Calculated properties

Compound, Symmetry, System, Theory, Remark, Result
intermetallic Mo₅Re₂₄, I4̄3m, -, r2SCAN meta-GGA, -, bulk modulus K 360 GPa
Cr3Si-type Mo₃Sn, -, -, DFT-LDA, -, cell volume per atom 15.9 Å^3/atom
intermetallic RbPtPb, C2/m, -, r2SCAN meta-GGA, -, reflectivity for light of wavelength 450 nm 47 %; reflectivity for light of wavelength 550 nm 42 %; reflectivity for light of wavelength 633 nm 43 %; reflectivity for light of wavelength 650 nm 44 %
"amorphous Si–C–H (20 at.% Si, 54 at.% C and 26 at.% H, ρ = 1.998 g/cm³)", -, -, r2SCAN+rVV10, a learned potential made the glass; this method failed its lab check; its conductivities tend to be low, "thermal conductivity (Allen-Feldman, 600 K) 0.923 W/m·K"
intermetallic MoPt₄, I4/m, +0.5% equibiaxial strain in (001), GGA-PBEsol, -, minimum optical phonon frequency ω_min at the Γ point (imaginary modes negative) 116.8 cm^-1
intermetallic YZrSn, P4/nmm, at the lattice parameters of YZrBi, HSE06 hybrid DFT, without LO-TO splitting, maximum zone-center phonon frequency (no LO-TO splitting) 225 cm^-1
Ba2GaSi, P21/m, -, r2SCAN meta-GGA, -, occupation n_5p per Ba atom 6.0; centroid of the occupied Ba 5p PDOS (E_F = 0) -14.03 eV; occupation n_4s per Ga atom 1.4; centroid of the occupied Ga 4s PDOS (E_F = 0) -5.85 eV; occupation n_4p per Ga atom 2.8; centroid of the occupied Ga 4p PDOS (E_F = 0) -1.85 eV
C3 O9 Rb2 Sr2, I2₁3, -, r2SCAN meta-GGA, -, n-type DOS effective mass 0.68 m_0; conduction-band effective DOS at 300 K 1.4e+19 cm⁻³; energy separation between the two lowest conduction bands 0.61 eV; effective mass of holes 14 m_0; effective hole mass for density of states calculations 15 m_0; N_v at 300 K 1.5e+21 cm⁻³